DFT results

r²SCAN run on Ba3Pt4Ge4 (space group Immm, No. 71) finished: DOS at E_F with SOC = 0.51 per eV per atom
r²SCAN run on IrPd2Bi4 (space group C2/m, No. 12) finished: DOS at E_F with SOC = 0.42 per eV per atom
r²SCAN run on Ca3EuPt2Si6 (space group P6/mmm) finished: DOS at E_F with SOC = 0.28 per eV per atom
r²SCAN run on Hf3Ga2Sb (space group Pbcm, No. 57) finished: DOS at E_F with SOC = 0.48 per eV per atom
r²SCAN run on NbW4Mo5 (space group P4/mmm, No. 123) finished: DOS at E_F with SOC = 0.50 per eV per atom
r²SCAN run on ScMn6Sn4Ge2 (space group Amm2, No. 38) finished: DOS at E_F with SOC = 0.42 per eV per atom
r²SCAN run on Gd2Au5Al10Si2 (space group I4/mmm, No. 139) finished: DOS at E_F with SOC = 0.24 per eV per atom
r²SCAN run on La8RuIr2Pd (space group P2/m, No. 10) finished: DOS at E_F with SOC = 0.87 per eV per atom
r²SCAN run on Ta2FeRh9 (space group P4/mmm, No. 123) finished: DOS at E_F with SOC = 0.61 per eV per atom, E_coh (SOC) = 6.04 eV per atom
r²SCAN run on Ag5Sb3 (space group Cmmm, No. 65) finished: DOS at E_F with SOC = 0.33 per eV per atom
r²SCAN run on BaPa2F11 (space group Ibam) finished: DOS at E_F with SOC = 0.58 per eV per atom
r²SCAN run on TaRu3 (space group P6_3/mmc, No. 194) finished: DOS at E_F with SOC = 1.22 per eV per atom, E_coh (SOC) = 6.65 eV per atom
r²SCAN run on Mn3Ir4Al (space group Pmmm, No. 47) finished: DOS at E_F with SOC = 0.47 per eV per atom, E_coh (SOC) = 5.42 eV per atom
r²SCAN run on W2Rh9Zn (space group P4/mmm, No. 123) finished: DOS at E_F with SOC = 0.66 per eV per atom, E_coh (SOC) = 5.59 eV per atom
r²SCAN run on parkerite-type Rh3Bi2S2 finished: DOS at E_F with SOC = 0.38 per eV per atom
r²SCAN run on Sc3TiIr4 (space group P4/mmm, No. 123) finished: DOS at E_F with SOC = 0.42 per eV per atom, E_coh (SOC) = 6.33 eV per atom
r²SCAN run on PdPt2AgB (space group P4/mmm, No. 123) finished: DOS at E_F with SOC = 0.10 per eV per atom
r²SCAN run on Sc4SbAs3 (space group Cmmm) finished: DOS at E_F with SOC = 0.12 per eV per atom
r²SCAN run on Lu2OsPd (space group P4/mmm) finished: DOS at E_F with SOC = 0.24 per eV per atom
r²SCAN run on ZrIr3Al2 (space group P4/mmm, No. 123) finished: DOS at E_F with SOC = 0.29 per eV per atom, E_coh (SOC) = 6.32 eV per atom
r²SCAN run on La3Au3Si2 (space group Cmcm) finished: DOS at E_F with SOC = 0.50 per eV per atom
r²SCAN run on LaIr2Al5 (space group Immm, No. 71) finished: DOS at E_F with SOC = 0.40 per eV per atom, E_coh (SOC) = 5.18 eV per atom
r²SCAN run on PdSn (space group Pnma, No. 62) finished: DOS at E_F with SOC = 0.25 per eV per atom
r²SCAN run on TiFePt3 (space group C2/c, No. 15) finished: DOS at E_F with SOC = 0.67 per eV per atom, E_coh (SOC) = 5.60 eV per atom